chalcopyrite MgSnAs2 (I-42d) was studied in r2SCAN+rVV10, where its principal component of the electric field gradient at the magnesium site equals 0.31 ×10²¹ V/m², its Mg-site field-gradient asymmetry parameter equals 0.00, its unsigned quadrupole coupling constant (QCC) of Mg equals 1.50 MHz, its Mg NQR frequency ν_NQR (highest line) equals 0.450 MHz, its principal component of the electric field gradient at the tin site equals 0.38 ×10²¹ V/m² and its Sn-site field-gradient asymmetry parameter equals 0.00.
Y3Ni4Al2 (C2/m) was studied in r²SCAN, where its principal component of the electric field gradient at the aluminum site equals 3.55 ×10²¹ V/m², its Al-site field-gradient asymmetry parameter equals 0.22, its unsigned quadrupole coupling constant (QCC) of Al equals 12.6 MHz and its Al NQR frequency ν_NQR (highest line) equals 3.74 MHz.
CoNiRh (P21/m) was studied in r²SCAN, where its principal component of the electric field gradient at the cobalt site equals 1.38 ×10²¹ V/m², its Co-site field-gradient asymmetry parameter equals 0.36, its unsigned quadrupole coupling constant (QCC) of Co equals 14.1 MHz, its Co NQR frequency ν_NQR (highest line) equals 2.97 MHz, its principal component of the electric field gradient at the nickel site equals 1.20 ×10²¹ V/m² and its Ni-site field-gradient asymmetry parameter equals 0.68.
Rb3Y3HfS8 (R-3m) was studied in r2SCAN+rVV10, where its principal component of the electric field gradient at the rubidium site equals -7.07 ×10²¹ V/m², its Rb-site field-gradient asymmetry parameter equals 0.35, its unsigned quadrupole coupling constant (QCC) of Rb equals 22.8 MHz, its Rb NQR frequency ν_NQR (highest line) equals 11.6 MHz, its principal component of the electric field gradient at the yttrium site equals 3.02 ×10²¹ V/m² and its Y-site field-gradient asymmetry parameter equals 0.20.
NbSbO5 (C2/c) was studied in r²SCAN, where its principal component of the electric field gradient at the niobium site equals -23.9 ×10²¹ V/m², its Nb-site field-gradient asymmetry parameter equals 0.49, its unsigned quadrupole coupling constant (QCC) of Nb equals 185 MHz, its Nb NQR frequency ν_NQR (highest line) equals 30.2 MHz, its principal component of the electric field gradient at the antimony site equals 9.01 ×10²¹ V/m² and its Sb-site field-gradient asymmetry parameter equals 0.72.
Within r²SCAN, Ba6PtIn2O (Fm-3m) is found to have a principal component of the electric field gradient at the oxygen site of 0.00 ×10²¹ V/m².
La2Rh4Sn3Bi (P-4m2) was studied in r²SCAN, where its principal component of the electric field gradient at the lanthanum site equals 4.25 ×10²¹ V/m², its La-site field-gradient asymmetry parameter equals 0.66, its unsigned quadrupole coupling constant (QCC) of La equals 21.2 MHz, its La NQR frequency ν_NQR (highest line) equals 4.33 MHz, its principal component of the electric field gradient at the bismuth site equals -32.7 ×10²¹ V/m² and its Bi-site field-gradient asymmetry parameter equals 0.00.
Within r²SCAN, Rh5Al (Cmmm) is found to have a principal component of the electric field gradient at the aluminum site of -0.41 ×10²¹ V/m², an Al-site field-gradient asymmetry parameter of 0.27, an unsigned quadrupole coupling constant (QCC) of Al of 1.44 MHz and an Al NQR frequency ν_NQR (highest line) of 0.425 MHz.
Within r²SCAN, TiNiPdAu (I-4m2) is found to have a principal component of the electric field gradient at the titanium site of -0.44 ×10²¹ V/m², a Ti-site field-gradient asymmetry parameter of 0.00, an unsigned quadrupole coupling constant (QCC) of Ti of 2.60 MHz, a Ti NQR frequency ν_NQR (highest line) of 0.557 MHz, a principal component of the electric field gradient at the nickel site of 0.54 ×10²¹ V/m² and a Ni-site field-gradient asymmetry parameter of 0.00.
C4H10Cl4HfSe2 (P2_1) was studied in r2SCAN+rVV10, where its principal component of the electric field gradient at the hafnium site equals -13.0 ×10²¹ V/m², its Hf-site field-gradient asymmetry parameter equals 0.93, its unsigned quadrupole coupling constant (QCC) of Hf equals 1056 MHz and its Hf NQR frequency ν_NQR (highest line) equals 206 MHz.
Ag(VO)2(PO4)2 (P21/c) was studied in r2SCAN+U, where its principal component of the electric field gradient at the silver site equals -5.42 ×10²¹ V/m² and its Ag-site field-gradient asymmetry parameter equals 0.61.
Within r²SCAN, Pd8As2S (C2/m) is found to have a principal component of the electric field gradient at the arsenic site of -3.32 ×10²¹ V/m², an As-site field-gradient asymmetry parameter of 0.90, an unsigned quadrupole coupling constant (QCC) of As of 24.9 MHz, an As NQR frequency ν_NQR (highest line) of 14.0 MHz, a principal component of the electric field gradient at the sulfur site of -2.60 ×10²¹ V/m² and a S-site field-gradient asymmetry parameter of 0.51.
NbMnGa (Imma) was studied in r²SCAN, where its principal component of the electric field gradient at the niobium site equals -1.11 ×10²¹ V/m², its Nb-site field-gradient asymmetry parameter equals 0.66, its unsigned quadrupole coupling constant (QCC) of Nb equals 8.57 MHz, its Nb NQR frequency ν_NQR (highest line) equals 1.38 MHz, its principal component of the electric field gradient at the manganese site equals 1.55 ×10²¹ V/m² and its Mn-site field-gradient asymmetry parameter equals 0.07.
LaPt2Al2 (I4/mmm) was studied in r²SCAN, where its principal component of the electric field gradient at the lanthanum site equals 11.2 ×10²¹ V/m², its La-site field-gradient asymmetry parameter equals 0.00, its unsigned quadrupole coupling constant (QCC) of La equals 55.7 MHz, its La NQR frequency ν_NQR (highest line) equals 11.9 MHz, its principal component of the electric field gradient at the aluminum site equals -0.68 ×10²¹ V/m² and its Al-site field-gradient asymmetry parameter equals 0.00.
MnTi2O5 (C2/c) was studied in r2SCAN+U, where its principal component of the electric field gradient at the manganese site equals -3.49 ×10²¹ V/m², its Mn-site field-gradient asymmetry parameter equals 0.60, its unsigned quadrupole coupling constant (QCC) of Mn equals 27.9 MHz, its Mn NQR frequency ν_NQR (highest line) equals 7.88 MHz, its principal component of the electric field gradient at the titanium site equals 1.60 ×10²¹ V/m² and its Ti-site field-gradient asymmetry parameter equals 0.51.
KCu7CdO2(SeO3)2Cl9 (P6_3/mmc) was studied in r2SCAN+U, where its principal component of the electric field gradient at the potassium site equals -1.34 ×10²¹ V/m², its K-site field-gradient asymmetry parameter equals 0.05, its unsigned quadrupole coupling constant (QCC) of K equals 1.96 MHz, its K NQR frequency ν_NQR (highest line) equals 0.980 MHz, its principal component of the electric field gradient at the cadmium site equals 1.60 ×10²¹ V/m² and its Cd-site field-gradient asymmetry parameter equals 0.03.
TiCu6Zn6 (Immm) was studied in r²SCAN, where its principal component of the electric field gradient at the titanium site equals 1.37 ×10²¹ V/m², its Ti-site field-gradient asymmetry parameter equals 0.92, its unsigned quadrupole coupling constant (QCC) of Ti equals 8.16 MHz and its Ti NQR frequency ν_NQR (highest line) equals 1.59 MHz.
TiMn6Ge6 (P6/mmm) was studied in r²SCAN, where its principal component of the electric field gradient at the titanium site equals -4.26 ×10²¹ V/m², its Ti-site field-gradient asymmetry parameter equals 0.00, its unsigned quadrupole coupling constant (QCC) of Ti equals 25.4 MHz, its Ti NQR frequency ν_NQR (highest line) equals 5.45 MHz, its principal component of the electric field gradient at the manganese site equals -5.19 ×10²¹ V/m² and its Mn-site field-gradient asymmetry parameter equals 0.39.
YSc3Hf (Pmma) was studied in r²SCAN, where its principal component of the electric field gradient at the yttrium site equals -6.34 ×10²¹ V/m², its Y-site field-gradient asymmetry parameter equals 0.25, its principal component of the electric field gradient at the hafnium site equals -22.1 ×10²¹ V/m², its Hf-site field-gradient asymmetry parameter equals 0.31, its unsigned quadrupole coupling constant (QCC) of Hf equals 1801 MHz and its Hf NQR frequency ν_NQR (highest line) equals 382 MHz.
Within r²SCAN, Cu2NiSn (P4/mmm) is found to have a principal component of the electric field gradient at the copper site of -3.67 ×10²¹ V/m², a Cu-site field-gradient asymmetry parameter of 0.37, an unsigned quadrupole coupling constant (QCC) of Cu of 19.5 MHz, a Cu NQR frequency ν_NQR (highest line) of 9.98 MHz, a principal component of the electric field gradient at the nickel site of -4.67 ×10²¹ V/m² and a Ni-site field-gradient asymmetry parameter of 0.00.
Within r²SCAN, TiV2Sn (Ama2) is found to have a principal component of the electric field gradient at the titanium site of 0.38 ×10²¹ V/m², a Ti-site field-gradient asymmetry parameter of 0.92, an unsigned quadrupole coupling constant (QCC) of Ti of 2.25 MHz, a Ti NQR frequency ν_NQR (highest line) of 0.440 MHz, a principal component of the electric field gradient at the tin site of 1.53 ×10²¹ V/m² and a Sn-site field-gradient asymmetry parameter of 0.78.
KTl2CrBr6 (R-3) was studied in r2SCAN+U+rVV10, where its principal component of the electric field gradient at the chromium site equals -0.01 ×10²¹ V/m², its Cr-site field-gradient asymmetry parameter equals 0.00, its unsigned quadrupole coupling constant (QCC) of Cr equals 0.036 MHz, its Cr NQR frequency ν_NQR (highest line) equals 0.018 MHz, its principal component of the electric field gradient at the bromine site equals 22.9 ×10²¹ V/m² and its Br-site field-gradient asymmetry parameter equals 0.19.
Cu7As (Fm-3m) was studied in r²SCAN, where its principal component of the electric field gradient at the arsenic site equals 0.00 ×10²¹ V/m².
Ag2Au3Zn3 (Immm) was studied in r²SCAN, where its principal component of the electric field gradient at the silver site equals -1.04 ×10²¹ V/m² and its Ag-site field-gradient asymmetry parameter equals 0.09.
Within r²SCAN, CoGe4 (I4/mmm) is found to have a principal component of the electric field gradient at the cobalt site of 1.58 ×10²¹ V/m², a Co-site field-gradient asymmetry parameter of 0.02, an unsigned quadrupole coupling constant (QCC) of Co of 16.1 MHz, a Co NQR frequency ν_NQR (highest line) of 3.45 MHz, a principal component of the electric field gradient at the germanium site of 8.55 ×10²¹ V/m² and a Ge-site field-gradient asymmetry parameter of 0.33.
Hf3AlB8 (P6/mmm) was studied in r²SCAN, where its principal component of the electric field gradient at the aluminum site equals 0.63 ×10²¹ V/m², its Al-site field-gradient asymmetry parameter equals 0.00, its unsigned quadrupole coupling constant (QCC) of Al equals 2.23 MHz and its Al NQR frequency ν_NQR (highest line) equals 0.670 MHz.
Li6Mn2O7 (P-1) was studied in r2SCAN+U, where its principal component of the electric field gradient at the manganese site equals 3.30 ×10²¹ V/m², its Mn-site field-gradient asymmetry parameter equals 0.58, its unsigned quadrupole coupling constant (QCC) of Mn equals 26.3 MHz and its Mn NQR frequency ν_NQR (highest line) equals 7.46 MHz.
Cd2Ti3O8 (C2/m) was studied in r²SCAN, where its principal component of the electric field gradient at the cadmium site equals -3.79 ×10²¹ V/m² and its Cd-site field-gradient asymmetry parameter equals 0.34.
Ti4Rh2Zn3 (C2/m) was studied in r²SCAN, where its principal component of the electric field gradient at the rhodium site equals 7.58 ×10²¹ V/m² and its Rh-site field-gradient asymmetry parameter equals 0.25.
Within r²SCAN, La4Ni3Zn (Pmm2) is found to have a principal component of the electric field gradient at the zinc site of 5.36 ×10²¹ V/m², a Zn-site field-gradient asymmetry parameter of 0.68, an unsigned quadrupole coupling constant (QCC) of Zn of 15.8 MHz and a Zn NQR frequency ν_NQR (highest line) of 4.41 MHz.
K2FeIrO6 (Fm-3m) was studied in r2SCAN+U, where its principal component of the electric field gradient at the oxygen site equals 9.04 ×10²¹ V/m², its O-site field-gradient asymmetry parameter equals 0.04, its unsigned quadrupole coupling constant (QCC) of O equals 5.59 MHz and its O NQR frequency ν_NQR (highest line) equals 1.68 MHz.
Within r²SCAN, Li6SeO6 (R-3) is found to have a principal component of the electric field gradient at the lithium site of -0.195 ×10²¹ V/m², a Li-site field-gradient asymmetry parameter of 0.63, an unsigned quadrupole coupling constant (QCC) of Li of 0.188 MHz, a Li NQR frequency ν_NQR (highest line) of 0.100 MHz, a principal component of the electric field gradient at the selenium site of 0.26 ×10²¹ V/m² and a Se-site field-gradient asymmetry parameter of 0.00.